First-principles data

| Compound | Symmetry | Case | Theory | Remark | Result |
|---|---|---|---|---|---|
| MgCdSi2As4 | I-4 | Si on Mg's site | r2SCAN with HSE06 band edges | - | ZPL energy for electron capture by the +2 charge state 0.96 eV; structural relaxation energy after a defect of charge +2 captures an electron 0.28 eV; mean phonon energy E_ph for capture of an electron by the +2 charge state 25 meV; Huang–Rhys factor (lower bound) for electron capture in the +2 charge state 11.1; classical barrier height E_b for radiationless electron capture at defect charge +2 0.42 eV; emission peak energy for radiative electron capture in charge state +2 0.68 eV |
| Si2ON2 | Cmc21 | interstitial Au | r2SCAN with HSE06 band edges | - | ZPL energy for hole capture by the 0 charge state 3.58 eV; Franck-Condon shift d_FC for capture of a hole by a center of charge 0 0.98 eV; mean energy of the phonons coupled to hole capture by a centre of charge 0 65 meV; lower bound on the electron–phonon coupling strength (Huang–Rhys S) for hole capture at defect charge 0 15.0; classical barrier for nonradiative hole capture in charge state 0 1.73 eV; peak photon energy emitted if hole capture by the 0 charge state is radiative 2.60 eV |
| monoclinic AgPO3 | #14 | Eu substitutional on Ag (EuAg) | r2SCAN with HSE06 band edges | further charges may be stable | ZPL energy for electron capture by the +2 charge state 2.58 eV; structural relaxation energy after a defect of charge +2 captures an electron 0.53 eV; mean phonon energy E_ph for capture of an electron by the +2 charge state 54 meV; classical barrier height E_b for radiationless electron capture at defect charge +2 1.96 eV; emission peak energy for radiative electron capture in charge state +2 2.04 eV; full width at half maximum of the emission band at 300 K for electron capture at charge +2 0.45 eV |
| triclinic C18H15CrNO3 | #2 | vacant N site (VN) | r2SCAN+rVV10 with HSE06 band edges | - | ZPL energy for hole capture by the -1 charge state 2.36 eV; Franck-Condon shift d_FC for capture of a hole by a center of charge -1 0.30 eV; mean energy of the phonons coupled to hole capture by a centre of charge -1 145 meV; classical barrier for nonradiative hole capture in charge state -1 3.53 eV; peak photon energy emitted if hole capture by the -1 charge state is radiative 2.06 eV; FWHM at 300 K of the luminescence from hole capture by a centre of charge -1 0.49 eV |
| ZrCoBi | F-43m | Zr vacancy | r2SCAN with HSE06 band edges | further charges may be stable | ZPL energy for electron capture by the 0 charge state 0.73 eV; structural relaxation energy after a defect of charge 0 captures an electron 0.14 eV; mean phonon energy E_ph for capture of an electron by the 0 charge state 21 meV; Huang–Rhys factor (lower bound) for electron capture in the 0 charge state 7.0; classical barrier height E_b for radiationless electron capture at defect charge 0 0.61 eV; emission peak energy for radiative electron capture in charge state 0 0.59 eV |
| forsterite (Mg2SiO4) | - | N substitutional on O (NO), on the 4c site with fractional coordinates (0.41, 0.25, 0.27) | r2SCAN with HSE06 band edges | - | ZPL energy for electron capture by the 0 charge state 3.83 eV; structural relaxation energy after a defect of charge 0 captures an electron 1.26 eV; mean phonon energy E_ph for capture of an electron by the 0 charge state 81 meV; Huang–Rhys factor (lower bound) for electron capture in the 0 charge state 15.6; emission peak energy for radiative electron capture in charge state 0 2.57 eV |
| rhombohedral magnesium tungsten oxide Mg3WO6 | #148 | native Mg interstitial (Mg_i) | r2SCAN with HSE06 band edges | further charges may be stable | ZPL energy for hole capture by the +1 charge state 3.28 eV; Franck-Condon shift d_FC for capture of a hole by a center of charge +1 1.01 eV; mean energy of the phonons coupled to hole capture by a centre of charge +1 82 meV; lower bound on the electron–phonon coupling strength (Huang–Rhys S) for hole capture at defect charge +1 12.3; classical barrier for nonradiative hole capture in charge state +1 1.28 eV; peak photon energy emitted if hole capture by the +1 charge state is radiative 2.27 eV |
| monoclinic ZnTiB2O6 | #14 | N substitutional on O (NO), Wyckoff 4e, x = 0.48, y = 0.54, z = 0.76 | r2SCAN with HSE06 band edges | - | ZPL energy for electron capture by the 0 charge state 2.32 eV; structural relaxation energy after a defect of charge 0 captures an electron 1.08 eV; mean phonon energy E_ph for capture of an electron by the 0 charge state 94 meV; classical barrier height E_b for radiationless electron capture at defect charge 0 0.36 eV; emission peak energy for radiative electron capture in charge state 0 1.25 eV; full width at half maximum of the emission band at 300 K for electron capture at charge 0 0.77 eV |
| orthorhombic PdCaP2O7 | #74 | Pd on the Ca site (PdCa) | r2SCAN with HSE06 band edges | further charges may be stable | ZPL energy for hole capture by the -1 charge state 1.46 eV; Franck-Condon shift d_FC for capture of a hole by a center of charge -1 0.34 eV; mean energy of the phonons coupled to hole capture by a centre of charge -1 72 meV; lower bound on the electron–phonon coupling strength (Huang–Rhys S) for hole capture at defect charge -1 4.7; classical barrier for nonradiative hole capture in charge state -1 0.93 eV; peak photon energy emitted if hole capture by the -1 charge state is radiative 1.12 eV |
| orthorhombic potassium scandium fluoride KSc2F7 | #65 | Zr substitutional on Sc (ZrSc) | r2SCAN with HSE06 band edges | - | ZPL energy for hole capture by the 0 charge state 7.17 eV; Franck-Condon shift d_FC for capture of a hole by a center of charge 0 1.05 eV; mean energy of the phonons coupled to hole capture by a centre of charge 0 72 meV; lower bound on the electron–phonon coupling strength (Huang–Rhys S) for hole capture at defect charge 0 14.7; classical barrier for nonradiative hole capture in charge state 0 8.89 eV; peak photon energy emitted if hole capture by the 0 charge state is radiative 6.12 eV |
| α-NdB3O6 | - | vacant O site (VO), Wyckoff site 8f, x = 0.11, y = 0.11, z = 0.71 | r2SCAN with HSE06 band edges | - | ZPL energy for hole capture by the -1 charge state 6.12 eV; Franck-Condon shift d_FC for capture of a hole by a center of charge -1 2.08 eV; mean energy of the phonons coupled to hole capture by a centre of charge -1 82 meV; lower bound on the electron–phonon coupling strength (Huang–Rhys S) for hole capture at defect charge -1 25.4; classical barrier for nonradiative hole capture in charge state -1 1.96 eV; peak photon energy emitted if hole capture by the -1 charge state is radiative 4.04 eV |
| monoclinic B4C | #8 | P substitutional on C (PC), Wyckoff site 2a, x = 0.2, y = 0, z = 0.99 | r2SCAN with HSE06 band edges | - | ZPL energy for hole capture by the -1 charge state 2.91 eV; Franck-Condon shift d_FC for capture of a hole by a center of charge -1 0.76 eV; mean energy of the phonons coupled to hole capture by a centre of charge -1 68 meV; lower bound on the electron–phonon coupling strength (Huang–Rhys S) for hole capture at defect charge -1 11.2; classical barrier for nonradiative hole capture in charge state -1 1.52 eV; peak photon energy emitted if hole capture by the -1 charge state is radiative 2.15 eV |